Simulation summary

Crystal; Space group; System; Functional; Result
Al₃Sc₂In₂N₇; I4/mmm, #139; +1.5% isotropic strain within the (001) plane; r2SCAN; "a-axis length 3.182 Å; cell parameter along the c axis 29.97 Å; ρ 5.458 g/cm³; mean nearest-neighbor separation 2.037 Å; min. N–1NN distance 1.893 Å; maximum distance from N to its first-shell neighbors 2.385 Å"
Rb₃Sc(AsO₄)₂; P3̄m1, #164; -; HSE06; "calculated smallest direct band-gap energy E_g,dir 6.00 eV; calculated E_g^SOC 5.78 eV"